According to PET-OMat-S (machine-learned potential), V3MoAl2C2 in P3m1 has a formation energy per atom of -0.47 eV per atom. According to PET-OMat-S (machine-learned potential), ZrTiV$_{3}$Pt intermetallic in R3m, No. 160 has a formation energy per atom of -0.39 eV per atom.